First-principles data

crystal & space group & theory & result \\
\hline
AgBr$_{9}$Cs$_{3}$Tl$_{2}$ & P$\bar{3}$m1, No. 164 & r2SCAN+rVV10 & mean Bader basin volume (Cs) 40.5 Å³; mean Bader basin volume (Tl) 21.2 Å³; mean Bader basin volume (Ag) 17.9 Å³; mean Bader basin volume (Br) 37.8 Å³ \\
BaIn$_{5}$PdPt & Imm2, No. 44 & r2SCAN meta-GGA & mean Bader basin volume (Ba) 28.3 Å³; mean Bader basin volume (Pd) 23.6 Å³; mean Bader basin volume (Pt) 26.8 Å³; mean Bader basin volume (In) 23.4 Å³ \\
MgSb2Te4 & C2/m & r2SCAN+rVV10 & mean Bader basin volume (Mg) 7.0 Å³; mean Bader basin volume (Sb) 25.1 Å³; mean Bader basin volume (Te) 41.4 Å³ \\
AgSe$_{6}$Tl$_{2}$U$_{2}$ & C2/m, No. 12 & r2SCAN+rVV10 & mean Bader basin volume (Tl) 31.5 Å³; mean Bader basin volume (Ag) 20.9 Å³; mean Bader basin volume (U) 20.1 Å³; mean Bader basin volume (Se) 33.3 Å³ \\
GeMnSe$_{3}$ & P2$_{1}$/m, No. 11 & r2SCAN+rVV10 & mean Bader basin volume (Mn) 10.9 Å³; mean Bader basin volume (Ge) 15.9 Å³; mean Bader basin volume (Se) 27.3 Å³ \\
CaCoPZn & P4/nmm, No. 129 & r2SCAN meta-GGA & mean Bader basin volume (Ca) 14.4 Å³; mean Bader basin volume (Co) 11.4 Å³; mean Bader basin volume (Zn) 25.1 Å³; mean Bader basin volume (P) 21.9 Å³ \\
BaCdP$_{2}$Yb & Cmc2$_{1}$, No. 36 & r2SCAN+rVV10 & mean Bader basin volume (Ba) 28.2 Å³; mean Bader basin volume (Yb) 16.6 Å³; mean Bader basin volume (Cd) 20.7 Å³; mean Bader basin volume (P) 31.2 Å³ \\
Cs2RbTl3Br6 & C2/m & r2SCAN+rVV10 & mean Bader basin volume (Cs) 39.6 Å³; mean Bader basin volume (Rb) 29.9 Å³; mean Bader basin volume (Tl) 34.3 Å³; mean Bader basin volume (Br) 43.8 Å³ \\
Al$_{7}$Mg$_{2}$Sr$_{3}$ & R$\bar{3}$m, No. 166 & r2SCAN meta-GGA & mean Bader basin volume (Sr) 20.1 Å³; mean Bader basin volume (Mg) 8.2 Å³; mean Bader basin volume (Al) 28.6 Å³ \\
Cs$_{3}$Pu$_{3}$SbSe$_{8}$ & R$\bar{3}$m, No. 166 & r2SCAN+rVV10 & mean Bader basin volume (Cs) 38.6 Å³; mean Bader basin volume (Pu) 21.3 Å³; mean Bader basin volume (Sb) 22.3 Å³; mean Bader basin volume (Se) 37.3 Å³ \\
AlIr$_{2}$Mg$_{4}$Si & P$\bar{6}$m2, No. 187 & r2SCAN meta-GGA & mean Bader basin volume (Mg) 6.3 Å³; mean Bader basin volume (Ir) 42.0 Å³; mean Bader basin volume (Al) 9.0 Å³; mean Bader basin volume (Si) 18.3 Å³ \\
BiCuHf & Pmma, No. 51 & r2SCAN+rVV10 & mean Bader basin volume (Hf) 15.6 Å³; mean Bader basin volume (Cu) 15.6 Å³; mean Bader basin volume (Bi) 36.0 Å³ \\
Cu$_{3}$Ni & I4/mmm, No. 139 & r2SCAN meta-GGA & mean Bader basin volume (Ni) 11.3 Å³; mean Bader basin volume (Cu) 11.1 Å³ \\
Ba$_{2}$Mg$_{2}$OSb$_{2}$ & P6$_{3}$/mmc, No. 194 & r2SCAN+rVV10 & mean Bader basin volume (Ba) 28.4 Å³; mean Bader basin volume (Mg) 7.0 Å³; mean Bader basin volume (Sb) 54.7 Å³; mean Bader basin volume (O) 17.8 Å³ \\
La$_{4}$O$_{12}$Zr$_{3}$ & P$\bar{1}$, No. 2 & r2SCAN meta-GGA & mean Bader basin volume (La) 18.5 Å³; mean Bader basin volume (Zr) 10.7 Å³; mean Bader basin volume (O) 14.9 Å³ \\
Ni$_{2}$S$_{2}$Tl & I4/mmm, No. 139 & r2SCAN meta-GGA & mean Bader basin volume (Tl) 26.7 Å³; mean Bader basin volume (Ni) 11.3 Å³; mean Bader basin volume (S) 21.3 Å³ \\